First-principles data

## C₁₆H₂₀S₂Si₂ (space group P2₁/c)
r²SCAN+rVV10 results
heat of formation: -0.01 eV atom⁻¹

## AgAuO₂ (space group P2₁/c), N-for-O substitution
r²SCAN with HSE06 band edges results
number of unpaired electrons in the 0 charge state: 1
number of unpaired electrons in the -1 charge state: 0.00